Formula; Symmetry; System; Method; Calculated Eg (direct) [eV]
As₂Ba₂Pt; C2/m, no. 12; (010) surface, 4.3 Å thick; HSE; 0.888